{"compound": "tetragonal intermetallic NaBaCdBi", "space_group": "P4/nmm", "method": "HSE06 hybrid DFT", "E_f [eV per atom]": -0.43}
{"compound": "tetragonal MoBO4", "space_group": "I-4", "method": "GGA-PBEsol", "E_f [eV per atom]": -1.96}
{"compound": "tetragonal CaMgSi2Al", "space_group": "I-4m2", "method": "r2SCAN meta-GGA", "E_f [eV per atom]": -0.29}
{"compound": "KInW2O8", "space_group": "P-3m1", "method": "r2SCAN meta-GGA", "E_f [eV per atom]": -2.24}
{"compound": "monoclinic Ag2In2GeO6", "space_group": "C2/m", "method": "r2SCAN meta-GGA", "E_f [eV per atom]": -1.33}
{"compound": "Ti3Sn", "space_group": "Pm-3n", "method": "rMS-RPBEl", "remark": "doubtful: it includes the strain energy of another functional's geometry", "E_f [eV per atom]": -0.34}
{"compound": "Cu3NbS2Te2", "space_group": "Cmm2", "method": "PET-OMAD-S (machine-learned potential)", "E_f [eV per atom]": -0.43}
{"compound": "trigonal TaRe3S5Te3", "space_group": "P3m1", "method": "DFT-LDA", "remark": "doubtful: it includes the strain energy of another functional's geometry", "E_f [eV per atom]": -0.42}
{"compound": "hexagonal intermetallic MoNi2", "space_group": "P6/mmm", "method": "HSE06 hybrid DFT", "remark": "doubtful: it includes the strain energy of another functional's geometry", "E_f [eV per atom]": 0.12}
{"compound": "orthorhombic intermetallic Tb6Co2Ga", "space_group": "Immm", "method": "r2SCAN meta-GGA", "E_f [eV per atom]": -0.25}
{"compound": "cubic Ce3S4 (cerium sulfide)", "space_group": "I-43d", "method": "r2SCAN meta-GGA", "E_f [eV per atom]": -2.40, "experiment": "formation enthalpy = -1653.5 kJ/mol, or -2.4482 eV/atom (298 K)"}
{"compound": "monoclinic indium(II) selenide", "space_group": "C2/m", "method": "r2SCAN+rVV10", "E_f [eV per atom]": -0.61, "experiment": "InSe (rhombohedral, R3m): formation enthalpy = -118 kJ/mol (298 K)"}
{"compound": "monoclinic Cs3SrSiS4I", "space_group": "P21", "method": "r2SCAN meta-GGA", "E_f [eV per atom]": -1.58}
{"compound": "rhombohedral Ba3Ho4O9 (barium holmium oxide)", "space_group": "R32", "method": "r2SCAN meta-GGA", "E_f [eV per atom]": -3.51}
{"compound": "orthorhombic Na5ReN4 (sodium rhenium nitride)", "space_group": "Pmmn", "method": "r2SCAN meta-GGA", "E_f [eV per atom]": -0.44}
{"compound": "monoclinic InAlTe3 (indium aluminum telluride)", "space_group": "P21/c", "method": "r2SCAN meta-GGA", "E_f [eV per atom]": -0.47}